Task: estimate the r²SCAN+U+rVV10 result for MnMo2O8 (space group P-1).
Answer: conventional cell volume (Z = 1) 138.3 Å³

Q: What does DFT-LDA give for cubic MgO2?
A: The volume of the unit cell is 109.0 Å³ and the number of atoms in the cell is 12.

Task: estimate the r2SCAN meta-GGA result for tetragonal TlCu2InS4 (space group No. 82).
Answer: cell volume (Z = 2) 347.8 Å³ and volume per atom 21.74 Å³

Q: What does WC give for monoclinic KAlS2 (space group No. 5)?
A: The cell volume V (Z = 4) is 478.9 Å³ and the volume per atom is 29.93 Å³.

Q: What does rev-vdW-DF2 give for Al2SeS (space group R3m)?
A: The volume of the conventional unit cell (hexagonal axes) is 280.8 Å³ and the number of formula units Z is 3.

Q: What does SevenNet-0 (machine-learned potential) give for tetragonal TaRuCo2 (space group No. 139)?
A: The unit cell volume is 103.6 Å³, the number of formula units Z is 2 and the volume per atom is 12.95 Å³.

Task: estimate the r²SCAN+rVV10 result for monoclinic Ca2AuO3 (space group No. 12).
Answer: conventional cell volume 994.3 Å³ and number of atoms in the cell 72

Task: estimate the DFT (PBEsol) result for cubic UNi4Al (space group No. 216).
Answer: unit cell volume (Z = 4) 312.7 Å³

Task: estimate the r2SCAN meta-GGA result for monoclinic YOsO4 (space group No. 13).
Answer: cell volume 148.0 Å³, number of formula units Z 2 and volume per atom 12.33 Å³

Q: What does r2SCAN meta-GGA give for orthorhombic TaNb3Co2Si4 (space group No. 25)?
A: The unit cell volume is 139.8 Å³ and the number of formula units Z is 1.

Task: estimate the CHGNet 0.3.0 (machine-learned potential) result for orthorhombic HfZrW2P4 (space group No. 25).
Answer: volume of the conventional unit cell (8 atoms) 130.2 Å³

Q: What does revPBE give for orthorhombic Y2Re4SiGeC2 (space group No. 38)?
A: The unit cell volume is 324.9 Å³ and the number of formula units Z is 2.

Q: What does r2SCAN meta-GGA give for Mg3RhAg2In3 (space group P-62m)?
A: The unit cell volume is 174.6 Å³, the number of formula units Z is 1 and the volume per atom is 19.40 Å³.

Q: What does DFT-LDA give for orthorhombic In3Ga2Sb3As2 (space group No. 44)?
A: The unit cell volume is 576.1 Å³ and the number of atoms in the cell is 20.

Task: estimate the r²SCAN+rVV10 result for BAsO3Se (space group R3).
Answer: volume of the unit cell (hexagonal axes, Z = 3) 319.9 Å³ and volume per atom 17.77 Å³

Task: estimate the r²SCAN+rVV10 result for triclinic PdSBrCl (space group No. 2).
Answer: unit cell volume (Z = 2) 187.9 Å³